Calculated properties

Compound	Symmetry	Case	Method	Remark	Result
tetragonal BaCaIr₂N₂	P4̄m2	neutral vacancy on the Ba sublattice, calculated in a cell of 24 atoms	r²SCAN+SOC	doubtful	electronic DOS in a window of about ±0.4 eV centered on the Fermi energy 0.429 states/eV per atom
triclinic ClS₃Te₂	P1̄	-	r²SCAN+rVV10 shifted to the HSE06 gap	-	calculated onset energy in excess of the band gap E_g 0.15 eV; optical absorption edge at 10 μm⁻¹ (direct transitions only) 2.12 eV; α_dir(589 nm) 8.7 per μm; ideal PCE at 0.5 μm absorber thickness (direct transitions only) 23.4 %
orthorhombic SZr₂	Pnnm	-	r2SCAN	-	rms atomic displacement of zirconium per Cartesian direction at 0 K 0.035 Å; rms atomic displacement of sulfur per Cartesian direction at 0 K 0.046 Å
Mg2ZnAl9	P4/mmm	-	r2SCAN	-	K_0 79 GPa
orthorhombic Cs₂MgSe₆Y₂Zn	Amm2	-	r²SCAN+SOC	-	calculated band gap 2.7 eV
MgAl2SnAs4	I-42m	-	r²SCAN+rVV10	-	mass per unit volume 4.15 g/cm³; energy above the convex hull of competing phases 12 meV per atom; cohesive energy 3.62 eV per atom
Hf3VSe6Te2	Pm	sheet, 1 layer	rVV10	-	cleaving energy 0.4 J/m²
Lu₅Si₃/Si(100) stack, with Pt segregated at the interface	-	-	r²SCAN with HSE06 band edges	this method failed its lab check	E_c − E_F at the interface 0.23 eV; E_F − E_v at the interface 0.89 eV